DFT results

Q: What does DFT-r2SCAN give for AlY₄S₃ (Cmmm, orthorhombic)?
A: The elastic modulus c44 is 33.7 GPa, the elastic modulus c55 is 86.8 GPa and the elastic modulus c66 is 37.3 GPa.

Q: What does DFT-r2SCAN give for CdBaP₂O₇ (P-1, triclinic)?
A: The elastic modulus c45 is -2.6 GPa, the elastic modulus c46 is 3.2 GPa and the elastic modulus c56 is 2.3 GPa.

Task: estimate the DFT-r2SCAN result for AlPt₅Pd₂ (I4/mmm, tetragonal).
Answer: elastic modulus c11 299 GPa, elastic modulus c12 209 GPa, elastic modulus c13 195 GPa, elastic modulus c33 308 GPa, elastic modulus c44 92.0 GPa and elastic modulus c66 92.7 GPa

Q: What does DFT-r2SCAN give for Sn₃GaBa₂ (Cm, monoclinic)?
A: The elastic modulus c44 is 42.9 GPa, the elastic modulus c55 is 26.2 GPa, the elastic modulus c66 is 17.3 GPa, the elastic modulus c15 is -15.7 GPa, the elastic modulus c25 is 4.6 GPa and the elastic modulus c35 is -2.2 GPa.

Task: estimate the DFT-r2SCAN result for AlIn₂Pt₂PdTi₃ (Amm2, orthorhombic).
Answer: elastic modulus c11 182 GPa, elastic modulus c12 108 GPa, elastic modulus c13 116 GPa, elastic modulus c22 259 GPa, elastic modulus c23 118 GPa and elastic modulus c33 248 GPa

Q: What does DFT-r2SCAN give for Ti₈Ge₂C₃N₃ (P-3m1, trigonal)?
A: The elastic modulus c11 is 409 GPa, the elastic modulus c12 is 117 GPa, the elastic modulus c13 is 119 GPa, the elastic modulus c33 is 394 GPa, the elastic modulus c44 is 157 GPa and the elastic modulus c14 is 1.4 GPa.

Q: What does DFT-r2SCAN give for CoWY₂Si₂C (Cm, monoclinic)?
A: The elastic modulus c44 is 101 GPa, the elastic modulus c55 is 70.4 GPa, the elastic modulus c66 is 70.1 GPa, the elastic modulus c15 is 16.3 GPa, the elastic modulus c25 is 1.1 GPa and the elastic modulus c35 is -16.7 GPa.

Q: What does r2SCAN+rVV10 give for RuOCl₂ (Immm, orthorhombic)?
A: The elastic modulus c44 is 13.6 GPa, the elastic modulus c55 is 25.6 GPa and the elastic modulus c66 is 35.0 GPa.

Q: What does DFT-r2SCAN give for Pt₆Ca₂P (C2/m, monoclinic)?
A: The elastic modulus c44 is 29.5 GPa, the elastic modulus c55 is 45.0 GPa, the elastic modulus c66 is 76.6 GPa, the elastic modulus c15 is 8.8 GPa, the elastic modulus c25 is 0.4 GPa and the elastic modulus c35 is 10.1 GPa.

Q: What does r2SCAN+rVV10 give for Li₂HPO₃·H₂O (P2₁/c, monoclinic)?
A: The elastic modulus c44 is 14.6 GPa, the elastic modulus c55 is 13.5 GPa, the elastic modulus c66 is 33.3 GPa, the elastic modulus c15 is -5.1 GPa, the elastic modulus c25 is -2.5 GPa and the elastic modulus c35 is -6.4 GPa.

Task: estimate the DFT-r2SCAN result for Ni₂CaP₂ (I4/mmm, tetragonal).
Answer: elastic modulus c11 249 GPa, elastic modulus c12 52.3 GPa, elastic modulus c13 76.0 GPa, elastic modulus c33 222 GPa, elastic modulus c44 96.3 GPa and elastic modulus c66 54.4 GPa

Task: estimate the DFT-r2SCAN result for Pd₆CrSc (P4/mmm, tetragonal).
Answer: elastic modulus c11 200 GPa, elastic modulus c12 145 GPa, elastic modulus c13 139 GPa, elastic modulus c33 203 GPa, elastic modulus c44 87.5 GPa and elastic modulus c66 93.8 GPa